First-principles data

gallium indium phosphide (GaIn₂P₃) (space group P3m1) by PET-OMAD-S (machine-learned potential) (remark: without LO-TO splitting) => top zone-centre optical mode 350 cm⁻¹
greenockite (cadmium sulphide), under biaxial strain of +1% in the (0001) plane by DFT (PBEsol) => lattice parameter a 4.171 angstrom, unit-cell parameter c 6.657 angstrom, ρ_calc 4.784 g/cm³, average nearest-neighbor distance 2.535 angstrom, shortest center-to-vertex distance in the Cd coordination polyhedron 2.535 angstrom, longest Cd–neighbour distance in the first coordination sphere 2.536 angstrom; vs expt.: unstrained CdS (P63mc): density 4.82 g/cm³ (300 K); unstrained CdS (wurtzite, P63mc): a = 4.14, c = 6.72 Å (298 K)
MgPd₂Cu intermetallic (space group I4/mmm) by linear response in PBEsol => electron-phonon coupling constant λ 0.10
In4PAs3 on Al3GaSb4 at −1% strain, cation first, with Ge–Ge pairs by LDA (remark: positive if it keeps its carrier in the second material) => valence band offset (VBO) 0.551 eV, conduction band edge offset -1.17 eV